Computed values

Sr4PdBi2Sb2 [C2/m] | r2SCAN+rVV10 | states at Fermi level with spin-orbit coupling 0.10 per eV per atom
hexagonal Y3Mg3CuAuAl [P-6] | r²SCAN | states at Fermi level with spin-orbit coupling 0.60 per eV per atom